1. sodium lithium calcium phosphide Na$_6$Li$_{16}$CaP$_8$ [Fm$\bar{3}$m]: r2SCAN+rVV10 volume per atom 15.3 A^3/atom
2. Ta$_2$W$_3$ intermetallic [R$\bar{3}$m], uniaxial strain ε = -1.5% along [0001]: PBEsol volume per atom 16.2 A^3/atom
3. Cu3Au-type ZrPt$_3$: r2SCAN ε$_2$^inter(0.5 eV) 0.09, ε$_2$^inter(0.75 eV) 3.3, ε$_2$^inter(1 eV) 9.2, ε$_2$^inter(1.25 eV) 18, ε$_2$^inter(1.5 eV) 29, ε$_2$^inter(2 eV) 34
4. ordered SrTe$_{0.25}$Se$_{0.75}$ [P4/mmm]: PBEsol Θ$_D$ (elastic) 249.1 K
5. FeP$_4$O$_{12}$ [Pnma]: r2SCAN+U splitting between the top valence band and the next same-spin band 0.00 eV
6. nickel gallium boride Ni$_{20}$Ga$_3$B$_6$ [Fm$\bar{3}$m], dilute substitutional O impurity at the B site: r2SCAN (remark: with a chemical potential of -0.88 eV for the replaced atom) solution energy relative to the elemental solute 0.46 eV
7. LuScV2O8 [I-4]: r2SCAN (remark: without LO-TO splitting) highest Γ-point phonon frequency 840 1/cm
8. Fe$_3$Co intermetallic [P4/nmm]: r2SCAN with spin–orbit coupling orbital moment of Co for c-axis magnetisation 0.066 μB, Co orbital moment for magnetization along the a axis 0.068 μB
9. SrAu$_2$ intermetallic [I4$_1$/amd]: r2SCAN reflectance dip wavelength 650 nm, R at the reflectance dip 40 %
10. silicon(IV) selenide [I4/mcm], substitutional P impurity at the Si site: r2SCAN+rVV10 with HSE06 band edges emission bandwidth at 300 K for electron capture by a center of charge +1 0.36 eV
11. Ba3GaS4Br [Pnma], at 300 K: r2SCAN+rVV10 cubic force at classical thermal amplitudes (% of harmonic) 20, four-phonon scattering as a percentage of all scattering of heat-carrying phonons 11, coherences' conductivity κ$_C$ as a percentage of total lattice thermal conductivity 26
12. YOs2 [Fd-3m]: PBEsol+SOC density of electronic states g(E) within roughly 0.2 eV on either side of the Fermi level 0.944 states/eV per atom
13. MgPdIn$_2$ intermetallic [Cmcm]: r2SCAN main component V$_{zz}$ of the EFG tensor at Mg -1.44 ×10²¹ V/m², quadrupole asymmetry parameter for magnesium 0.89, magnitude of e²qQ/h at the Mg site 6.95 MHz, frequency of the uppermost Mg NQR line 1.87 MHz, main component V$_{zz}$ of the EFG tensor at Pd -3.69 ×10²¹ V/m², quadrupole asymmetry parameter for palladium 0.91
14. Hf$_2$Sb$_3$Te [Pnnm]: r2SCAN+rVV10 intermediate-to-maximum principal plasma frequency ratio 0.62, solar absorptance α$_s$ (flat surface) 48 %, luminous transmittance in daylight (10 nm film) 23 %, localised surface plasmon Q factor (−ε$_1$/ε$_2$) for 633 nm light 0.00, reflectivity at 633 nm 49 %, reflectance difference between polarizations at 633 nm 1 points
15. SrCa$_2$LaIr intermetallic [P4/mmm], (100) surface, terminated by SrCa over CaLaIr and, on the other side, terminated by CaLaIr over SrCa: r2SCAN average surface energy of the two slab faces 0.58 J/m^2, directionally averaged mean tensile surface stress f 0.7 N/m
16. calcium nickel carbide Ca$_4$Ni$_{13}$C$_4$ [Cmmm]: r2SCAN ΔE$_f$ -0.13 eV atom⁻¹